Calculated properties

[a thermal average over PBEsol's bands (fitted to HSE06's, with spin-orbit coupling)] GaAlSb2 [I-42d], carriers: electrons: electron conductivity effective mass (HSE06) = 0.193 m₀
[a thermal average over PBEsol's bands (fitted to HSE06's, with spin-orbit coupling)] tetragonal MgBeSn2P4 [I-4]: electron conductivity effective mass (HSE06) = 0.300 m₀